According to r2SCAN, Ta3Te in Cmcm, #63 has a heat of formation of -0.08 eV/atom. According to r2SCAN, Ga7AuBa2 in P-4m2, #115 has an absorptive part of the interband relative permittivity at 3 eV of 16 and an absorptive part of the interband relative permittivity at 5 eV of 6.1. According to r2SCAN, GaMn4SiC2 in P-6m2, #187 has an avg. Bader vol. (Mn) of 9.4 Å3, an avg. Bader vol. (Ga) of 15.8 Å3, an avg. Bader vol. (Si) of 15.1 Å3 and an avg. Bader vol. (C) of 9.1 Å3. At the r2SCAN on a learned potential's paths level, Y migration by the vacancy mechanism in cubic Y2O3 in Ia-3 (charge: 3, path: the easiest) shows an E_mig of 2.41 eV.